Calculated properties

## Nb2NiSi2 (space group C2/m)
r2SCAN results
ε2^inter(0.5 eV): 68
ε2^inter(0.75 eV): 46
ε2^inter(1 eV): 39
ε2^inter(1.25 eV): 29
ε2^inter(1.5 eV): 27
ε2^inter(2 eV): 22

## La2BeSiN (space group P21/m)
r2SCAN results
ε2^inter(3 eV): 7.7
ε2^inter(5 eV): 7.3